{"compound": "orthorhombic TaFeSi2", "space_group": "No. 55", "method": "r²SCAN", "conventional cell volume [Å³]": 621.1, "number of formula units Z": 12, "volume per atom [Å³]": 12.94}
{"compound": "monoclinic Hf3Te4", "space_group": "No. 12", "method": "r²SCAN", "volume of the conventional unit cell [Å³]": 374.2, "number of atoms in the cell": 14}
{"compound": "monoclinic KTiO3", "space_group": "No. 12", "method": "vdW-DF-cx", "unit-cell volume (20 atoms) [Å³]": 245.8, "volume per atom [Å³]": 12.29}
{"compound": "Sc3ZnAl2", "space_group": "P4/mmm", "method": "MACE-MPA-0 (machine-learned potential)", "unit cell volume (Z = 1) [Å³]": 115.3}
{"compound": "rhombohedral HfSeH2", "space_group": "No. 160", "method": "r2SCAN+SOC", "unit-cell volume (hexagonal axes) [Å³]": 143.2, "number of formula units Z": 3, "volume per atom [Å³]": 11.93}
{"compound": "orthorhombic BaCaSi", "space_group": "No. 62", "method": "r2SCAN+rVV10", "unit-cell volume (12 atoms) [Å³]": 391.1, "volume per atom [Å³]": 32.59}
{"compound": "rhombohedral Ca3P2O8", "space_group": "No. 166", "method": "revTPSS", "volume of the conventional unit cell (hexagonal axes) [Å³]": 449.4, "number of formula units Z": 3, "volume per atom [Å³]": 11.52}
{"compound": "orthorhombic HfRhIn", "space_group": "No. 63", "method": "r²SCAN", "unit cell volume [Å³]": 222.4, "number of atoms in the cell": 12}
{"compound": "orthorhombic TaRuIrSi", "space_group": "No. 36", "method": "r²SCAN", "unit cell volume (16 atoms) [Å³]": 232.3}
{"compound": "tetragonal SrLuCuFeO5", "space_group": "No. 99", "method": "r2SCAN+U", "unit cell volume [Å³]": 110.2, "number of atoms in the cell": 9}
{"compound": "cubic HfCrFeAl", "space_group": "No. 216", "method": "r²SCAN", "unit cell volume (Z = 4) [Å³]": 235.4}
{"compound": "rock-salt indium arsenide", "space_group": "No. 225", "method": "BLYP", "unit cell volume [Å³]": 208.1, "number of formula units Z": 4, "volume per atom [Å³]": 26.01}
{"compound": "rhombohedral NaICl2", "space_group": "No. 166", "method": "r2SCAN+rVV10", "unit cell volume (hexagonal axes, Z = 3) [Å³]": 369.7}
{"compound": "MnNi3H", "space_group": "Pm-3m", "method": "r²SCAN", "unit cell volume (Z = 1) [Å³]": 47.00}
{"compound": "trigonal Ge2Sb2S5", "space_group": "No. 164", "method": "optB86b-vdW", "cell volume [Å³]": 203.8, "number of formula units Z": 1}
{"compound": "Ca8Pd3Pt2", "space_group": "Cmmm", "method": "r²SCAN", "cell volume V (26 atoms) [Å³]": 678.3}
{"compound": "WMoSe4", "space_group": "Pmma", "method": "r2SCAN+D3(BJ)", "unit-cell volume (12 atoms) [Å³]": 246.0}
{"compound": "rhombohedral TlAsS2", "space_group": "No. 160", "method": "LDA", "unit cell volume (hexagonal axes, 12 atoms) [Å³]": 259.3}
{"compound": "ZrGeTe", "space_group": "P4/nmm", "method": "r²SCAN", "unit cell volume (Z = 2) [Å³]": 143.2}
{"compound": "tetragonal YSn2Pb", "space_group": "No. 123", "method": "LDA", "volume of the conventional unit cell (4 atoms) [Å³]": 100.2, "volume per atom [Å³]": 25.04}
{"compound": "orthorhombic Th3PaC4", "space_group": "No. 42", "method": "r²SCAN", "volume of the unit cell [Å³]": 596.8, "number of atoms in the cell": 32, "volume per atom [Å³]": 18.65}
{"compound": "cubic WPtAgAl", "space_group": "No. 216", "method": "SevenNet-l3i5 (machine-learned potential)", "volume of the unit cell [Å³]": 251.2, "number of atoms in the cell": 16}
{"compound": "monoclinic gallium antimonate", "space_group": "No. 14", "method": "r²SCAN", "unit-cell volume [Å³]": 129.8, "number of formula units Z": 2}
{"compound": "orthorhombic scandium niobate", "space_group": "No. 65", "method": "SevenNet-0 (machine-learned potential)", "unit-cell volume [Å³]": 148.1, "number of formula units Z": 2, "volume per atom [Å³]": 12.34}
{"compound": "monoclinic NaCu3F7", "space_group": "No. 15", "method": "r2SCAN+U+rVV10", "unit cell volume (44 atoms) [Å³]": 512.2}
{"compound": "wurtzite boron phosphide", "method": "LDA", "conventional cell volume [Å³]": 45.28, "number of formula units Z": 2, "volume per atom [Å³]": 11.32}
{"compound": "monoclinic GeSiO4", "space_group": "No. 14", "method": "r²SCAN", "volume of the conventional unit cell [Å³]": 102.3, "number of formula units Z": 2, "volume per atom [Å³]": 8.524}
{"compound": "monoclinic Co4Fe5Ge3O16", "space_group": "No. 8", "method": "r2SCAN+U", "volume of the conventional unit cell [Å³]": 600.3, "number of atoms in the cell": 56}
{"compound": "Sn8CSi", "space_group": "I-4", "method": "HSE", "volume of the unit cell [Å³]": 572.0, "number of atoms in the cell": 20}
{"compound": "orthorhombic La2YS3", "space_group": "No. 71", "method": "GGA-PBE", "cell volume V (12 atoms) [Å³]": 287.3}
{"compound": "In3Ga5Al2P6As4", "space_group": "C2", "method": "PET-OMAD-S (machine-learned potential)", "unit cell volume [Å³]": 908.1, "number of formula units Z": 2, "volume per atom [Å³]": 22.70}
{"compound": "tetragonal MnFe4Al8", "space_group": "No. 139", "method": "r²SCAN", "cell volume V (Z = 2) [Å³]": 361.7, "volume per atom [Å³]": 13.91}